Calculated properties

orthorhombic iodine in Cmce by r2SCAN+rVV10 -> unit cell volume 325.4 Å³, number of atoms in the cell 8, volume per atom 40.67 Å³
titanium trihydride in Pm-3n by r2SCAN -> volume of the unit cell (8 atoms) 45.28 Å³
MoSSe in Cm by PBE+D3(BJ) -> unit cell volume (12 atoms) 221.5 Å³
intermetallic Ra<sub>2</sub>SrCa in P4/mmm by PBEsol -> conventional cell volume 223.5 Å³, number of formula units Z 1
CdGa<sub>4</sub>P<sub>4</sub>Se in R3m by LDA -> cell volume V (hexagonal axes) 630.7 Å³, number of formula units Z 3
chromium(III) telluride in P-31c by PBE -> cell volume V 506.4 Å³, number of formula units Z 4
Ga<sub>2</sub>GeO<sub>5</sub> in Cmcm by PBEsol -> unit cell volume 345.4 Å³, number of formula units Z 4
silver indium chromium selenide AgInCr<sub>4</sub>Se<sub>8</sub> in F-43m by r2SCAN -> cell volume 1253 Å³, number of atoms in the cell 56
cesium silver fluoride CsAg<sub>3</sub>F<sub>6</sub> in Cmmm by PBEsol -> cell volume V (Z = 2) 344.9 Å³
Cd<sub>3</sub>Hg<sub>2</sub>Se<sub>3</sub>Te<sub>2</sub> in Cm by MACE-MPA-0+D3(BJ) (machine-learned potential) -> cell volume V 629.5 Å³, number of atoms in the cell 20
barium bismuth arsenide BaBiAs in P2<sub>1</sub>/m by r2SCAN+rVV10 -> cell volume 202.3 Å³, number of atoms in the cell 6
Ge<sub>6</sub>NbTe<sub>8</sub> in R-3 by rev-vdW-DF2 -> cell volume V (hexagonal axes, 45 atoms) 1362 Å³
intermetallic MnRhNi<sub>6</sub> in Fmmm by PBEsol -> conventional cell volume (Z = 4) 355.2 Å³
In3AlP4 in I-42m by PET-OMat-S (machine-learned potential) -> conventional cell volume 397.5 Å³, number of formula units Z 2
strontium cadmium oxide Sr<sub>5</sub>CdO<sub>6</sub> in C2/m by MACE-MPA-0 (machine-learned potential) -> cell volume V (24 atoms) 404.1 Å³, volume per atom 16.84 Å³
intermetallic CuNi<sub>5</sub>Ag<sub>6</sub>Al<sub>4</sub> in Fmm2 by EAM (force field) -> unit cell volume (Z = 4) 970.4 Å³, volume per atom 15.16 Å³